DFT results

* Bi10Mo3O24 (C2, monoclinic): DFT (r2SCAN) net moment 0.00 μB/formula unit
* dicobalt boride (I4/mcm, tetragonal): r2SCAN+rVV10 total magnetic moment 2.64 μB per formula unit
* B15N16P (P-3m1, trigonal): HSE06+D3 net magnetic moment 0.00 μB/formula unit
* Eu3Ir4Pb4 (I-43m, cubic): PBE+U (remark: another spin order may be lower) total spin moment per formula unit 21.36 μB
* Ca2P2Sr (P-3m1, trigonal): r2SCAN+rVV10 total magnetic moment 0.00 μB per formula unit
* CoIn3Ir2 (P-3m1, trigonal): MS1 (remark: another spin order may be lower) magnetic moment per formula unit 1.48 μB
* Cl6InNpSn (P-31c, trigonal): r2SCAN+rVV10 total magnetic moment 4.00 μB per formula unit
* GaGd3Ni2Pd6 (P6_3/mmc, hexagonal): PBE+U (remark: another spin order may be lower) total magnetic moment 21.43 μB/formula unit
* As4BrCsO6 (P6/mmm, hexagonal): optB86b-vdW total spin moment 0.00 μB/formula unit
* InAlN2 (Pna21): DFT (r2SCAN) net magnetic moment 0.00 μB/formula unit
* tungsten carbide (I4_1md, tetragonal): DFT (r2SCAN) magnetic moment per formula unit 0.00 μB
* GeTe4Zn2 (I-42m, tetragonal): DFT (r2SCAN) net moment 0.00 μB/formula unit
* CoRh (R-3m, rhombohedral): DFT (PBEsol) (remark: another spin order may be lower) magnetic moment 2.30 μB per formula unit
* CoIrMn6N2 (Fm-3m, cubic): PW91 (remark: another spin order may be lower) total magnetic moment 13.03 μB per formula unit
* EuMgRuH6 (F-43m): DFT (r2SCAN) magnetic moment 7.00 μB/formula unit
* RhSiTi (P-62m, hexagonal): DFT (r2SCAN) total magnetic moment 0.00 μB/formula unit
* CeIn4Pd2 (Pnma, orthorhombic): DFT (r2SCAN) total magnetic moment per formula unit 0.00 Bohr magnetons
* V2Mn12P7 (P-6): DFT (PBE) net magnetic moment 14.1 μB per formula unit
* Fe5Co4Ni (P4/mmm): DFT (PBEsol) (remark: another spin order may be lower) total magnetic moment 21.22 μB per formula unit
* pyrite-type NiS2 (Pa-3): r2SCAN0 (remark: in its own antiferromagnetic order) magnetic moment 0.00 μB per formula unit
* AlCuO5Sr2 (Ima2, orthorhombic): DFT (r2SCAN) magnetic moment 0.00 μB per formula unit
* SmIrSi (I41md): DFT (r2SCAN) (remark: 4f moments left out) net magnetic moment 0.00 μB per formula unit
* Th2Si (I4/mcm): DFT (r2SCAN) magnetic moment 0.00 μB per formula unit
* Ca2FeHg2O5 (R-3m, rhombohedral): DFT (PBEsol) magnetic moment 0.00 μB/formula unit
* InO3Ru (R3c, rhombohedral): DFT (r2SCAN) total spin moment 1.0 μB/formula unit
* O4PoTe (P2_1/c, monoclinic): r2SCAN+rVV10 total spin moment 0.00 μB/formula unit
* AlO6RhSr2 (Fm-3m, cubic): DFT (r2SCAN) magnetic moment per formula unit 0.00 μB
* fluorite europium(II) fluoride: DFT (PBE) magnetic moment per formula unit 7.00 μB
* SrCu4Zn8 (I4/mmm): r2SCAN+rVV10 magnetic moment 0.00 μB/formula unit
* Zn4Si10O23F2 (C2): HSEsol magnetic moment 0.00 μB per formula unit
* Cl4NaNi (P-1, triclinic): r2SCAN+U+rVV10 net moment 0.00 μB/formula unit
* Cs4SiTe4 (I-42m, tetragonal): DFT (PBE) net magnetic moment 0.00 μB per formula unit